| Crystal | Space group | Case | Method | Mean width of the phonons, as a share of their frequency, at 300 K by the Boltzmann equation in HSE06 [%] | Share of the lattice thermal conductivity that is tunnelling between modes at 300 K by the Boltzmann equation in HSE06 [%] |
|---|---|---|---|---|---|
| rhombohedral SnLa₂Te | R3̄m | temperature: 300 | Boltzmann equation in the hybrid HSE06 | 0.51 | 0.72 |